{"formula": "Rb2PbSeS", "sg": "P21/m", "xc": "r2SCAN+rVV10", "mean Bader basin volume (Rb) [Å³]": 29.6, "mean Bader basin volume (Pb) [Å³]": 29.0, "mean Bader basin volume (Se) [Å³]": 44.6, "mean Bader basin volume (S) [Å³]": 39.8}
{"formula": "laitakarite (Bi4Se3)", "xc": "r2SCAN+rVV10", "mean Bader basin volume (Bi) [Å³]": 30.0, "mean Bader basin volume (Se) [Å³]": 31.5}
{"formula": "Nb2Ru3In2", "sg": "R-3m", "xc": "r2SCAN meta-GGA", "mean Bader basin volume (Nb) [Å³]": 13.9, "mean Bader basin volume (Ru) [Å³]": 18.9, "mean Bader basin volume (In) [Å³]": 20.0}
{"formula": "PuRu2Si2", "sg": "I4/mmm", "xc": "r2SCAN meta-GGA", "mean Bader basin volume (Pu) [Å³]": 19.8, "mean Bader basin volume (Ru) [Å³]": 18.6, "mean Bader basin volume (Si) [Å³]": 13.7}
{"formula": "4Hb-tantalum disulphide", "xc": "r2SCAN+rVV10", "mean Bader basin volume (Ta) [Å³]": 12.4, "mean Bader basin volume (S) [Å³]": 22.8}
{"formula": "ordered In0.5Al0.5Se", "sg": "C2/c", "xc": "r2SCAN+rVV10", "mean Bader basin volume (In) [Å³]": 26.7, "mean Bader basin volume (Al) [Å³]": 6.1, "mean Bader basin volume (Se) [Å³]": 35.9}
{"formula": "Y10B2Br15", "sg": "P-1", "xc": "r2SCAN+rVV10", "mean Bader basin volume (Y) [Å³]": 16.2, "mean Bader basin volume (B) [Å³]": 25.7, "mean Bader basin volume (Br) [Å³]": 35.8}
{"formula": "La2Au2Zn15", "sg": "R-3m", "xc": "r2SCAN meta-GGA", "mean Bader basin volume (La) [Å³]": 22.1, "mean Bader basin volume (Au) [Å³]": 21.4, "mean Bader basin volume (Zn) [Å³]": 15.3}
{"formula": "Sc4Co2Ir", "sg": "R-3m", "xc": "r2SCAN meta-GGA", "mean Bader basin volume (Sc) [Å³]": 12.0, "mean Bader basin volume (Co) [Å³]": 25.0, "mean Bader basin volume (Ir) [Å³]": 25.8}
{"formula": "YPt2Ga2", "sg": "I4/mmm", "xc": "r2SCAN meta-GGA", "mean Bader basin volume (Y) [Å³]": 15.4, "mean Bader basin volume (Pt) [Å³]": 25.1, "mean Bader basin volume (Ga) [Å³]": 13.6}
{"formula": "copper divanadate", "sg": "C2/c", "xc": "r2SCAN+U", "mean Bader basin volume (Cu) [Å³]": 11.8, "mean Bader basin volume (V) [Å³]": 6.8, "mean Bader basin volume (O) [Å³]": 13.6}
{"formula": "W2MoCoB3", "sg": "Cmcm", "xc": "r2SCAN meta-GGA", "mean Bader basin volume (W) [Å³]": 12.8, "mean Bader basin volume (Mo) [Å³]": 12.0, "mean Bader basin volume (Co) [Å³]": 9.8, "mean Bader basin volume (B) [Å³]": 8.0}